Computed values

Within r²SCAN+rVV10 with HSE06 band edges, SiC(110) (F-43m) grown on SiGe(110) is found to have a valence-band offset (SiC minus SiGe) of -1.90 eV and a conduction-band offset (SiC minus SiGe) of -0.683 eV. Within r²SCAN+rVV10, MgInGaTe4 (space group #82) (remark: without LO-TO splitting) is found to have a maximum zone-center phonon frequency (no LO-TO splitting) of 254 cm⁻¹. Within r²SCAN+rVV10, C10H9NO (space group #4) is found to have a ΔE(VB1–VB2) of 0.01 eV. Within r²SCAN+SOC, n-type carriers in thallium(I) dihydrogen phosphite (space group #33) is found to have a peak thermoelectric power factor per relaxation time at 300 K of 4.3 ×10¹⁰ W/(m K² s), a peak thermoelectric power factor per relaxation time at 600 K of 12 ×10¹⁰ W/(m K² s) and a peak thermoelectric power factor per relaxation time at 900 K of 19 ×10¹⁰ W/(m K² s). Within r2SCAN, Pb2FeIrO8 (space group #65) is found to have a magnitude of m_s(Fe) with SOC of 3.80 Bohr magnetons and a magnitude of m_s(Ir) with SOC of 0.70 Bohr magnetons. nickel dibromide (space group #166) was studied in HSE06, where its theoretical monolayer bandgap E_g equals 3.41 eV. Within r²SCAN+rVV10, Y4CBiSb (space group #63) is found to have a DOS at the Fermi level (SOC included) of 0.71 per eV per atom. Within r²SCAN+U, NaTl2UI8 (space group #10) is found to have a magnetic moment of 0.00 μB per atom. NbC8 (space group #191) was studied in r2SCAN, where its bulk modulus equals 218 GPa. KAlF4(001) grown on Ca2Ge(001) was studied in r²SCAN+rVV10 with HSE06 band edges, where its valence-band offset (KAlF4 minus Ca2Ge) equals -7.92 eV and its conduction-band offset (KAlF4 minus Ca2Ge) equals 1.08 eV. Mg2InCr3S8 (space group #166) (calculated at 600 K) was studied in r2SCAN, where its ω at 50% κ_ph accumulation (100 nm grains) equals 69 cm⁻¹ and its ω at 90% κ_ph accumulation (100 nm grains) equals 207 cm⁻¹. Within r2SCAN, SrPtAs (space group P63/mmc) is found to have a main component V_zz of the EFG tensor at Sr of -2.40 ×10²¹ V/m², a strontium electric field gradient (EFG) asymmetry parameter of 0.00, a Sr quadrupolar coupling magnitude of 17.7 MHz, a highest nuclear quadrupole resonance frequency of strontium of 2.95 MHz, a main component V_zz of the EFG tensor at As of -9.71 ×10²¹ V/m² and an arsenic electric field gradient (EFG) asymmetry parameter of 0.00. Within r2SCAN, Ni3Zn (space group Pmmn) is found to have a 450 nm reflectance of 60 %, a 550 nm reflectance of 66 %, a 633 nm reflectance of 68 % and a 650 nm reflectance of 68 %. Within LDA, NaMoTl2F6 (space group #225) ((111) plane strained biaxially by -1%) is found to have a magnetic moment of 0.30 μB per atom. Within r2SCAN, Ta4Cu3 (space group #191) is found to have an imaginary part of the interband dielectric function at 0.5 eV of 133, an imaginary part of the interband dielectric function at 0.75 eV of 89, an imaginary part of the interband dielectric function at 1 eV of 55, an imaginary part of the interband dielectric function at 1.25 eV of 31, an imaginary part of the interband dielectric function at 1.5 eV of 24 and an imaginary part of the interband dielectric function at 2 eV of 17. NaTi2O2(AsO4) (space group #15) was studied in r2SCAN, where its ΔE(VB1–VB2) equals 0.29 eV. Ca8Zn2In (space group Imm2) was studied in r2SCAN, where its (ρλ)_max (worst transport axis) equals 48.6 ×10⁻¹⁶ Ω m² and its spin polarization of the current equals -70 %. Within HSE06, LaYO3 (space group R-3) (-0.75% biaxial strain in the (11-20) plane) is found to have a volume of 15.8 A^3/atom. Nd3ON2 (space group P-3m1) was studied in r2SCAN (remark: 4f moments left out), where its magnetic moment equals 0.00 μB per atom. Within DD-r²SCANH, Rb2CaCl2I2 (space group #139) is found to have a theoretical energy band gap of 6.72 eV. Tl2ScPuS4 (space group P2/m) was studied in r²SCAN+rVV10, where its distance between the nearest scandium and sulfur atoms equals 2.61 angstrom, its distance between the nearest plutonium and sulfur atoms equals 2.77 angstrom and its distance between the nearest thallium and sulfur atoms equals 3.14 angstrom. NbRuPtGa (space group #119) was studied in r2SCAN, where its imaginary part of the interband dielectric function at 0.5 eV equals 53, its imaginary part of the interband dielectric function at 0.75 eV equals 49, its imaginary part of the interband dielectric function at 1 eV equals 35, its imaginary part of the interband dielectric function at 1.25 eV equals 29, its imaginary part of the interband dielectric function at 1.5 eV equals 37 and its imaginary part of the interband dielectric function at 2 eV equals 26. Ru(0001) on Ba3P2O8(0001) was studied in r²SCAN+rVV10, where its closest atomic contact across the interface equals 2.63 angstrom and its interface dipole (ID) equals 3.87 eV. Within r²SCAN+U+rVV10, RbMnFeCl5 (space group #15) is found to have an effective hole mass along a direction tilted 9° from the c axis of 4.9 m0, a m_h* along b of 5.2 m0 and a m* of holes at 9° from the normal to (100) of 10 m0.